Compound, Symmetry, Functional, Result
orthorhombic Pd6Cu5Zn, "Cmmm, no. 65", r²SCAN, C11 283 GPa; C12 76.5 GPa; C13 157 GPa; C22 282 GPa; C23 157 GPa; C33 202 GPa
tetragonal YRhPd2B, "P4/mmm, no. 123", r²SCAN, C11 235 GPa; C12 141 GPa; C13 115 GPa; C33 295 GPa; C44 12.9 GPa; C66 9.3 GPa